DFT results

We ran r²SCAN on Zr6NiBi2 in P-62m (temperature: 300) (remark: without scattering by electrons; metallic, and in good metals electrons carry most of the heat; the lattice part leaves out scattering by electrons, so may be too high) and found that its lattice thermal conductivity along the most conductive direction at 300 K (BTE, r2SCAN) is 6.96 W/m-K, its isotopically pure average lattice thermal conductivity at 300 K (r2SCAN, BTE) is 5.98 W/m-K, its κ_ph,a (300 K, r2SCAN BTE) is 5.22 W/m-K, its lattice contribution to the thermal conductivity along b at 300 K (Boltzmann transport, r2SCAN meta-GGA) is 5.22 W/m-K and its lattice thermal conductivity along [001] at 300 K obtained by solving the BTE with r2SCAN force constants is 6.96 W/m-K. When Br incorporated on the B sublattice (Br_B) in CrB-type NiB (1 in 12) is calculated with optB88-vdW (remark: doubtful: it includes the strain energy of another functional's geometry), the energy of substitution is 6.00 eV.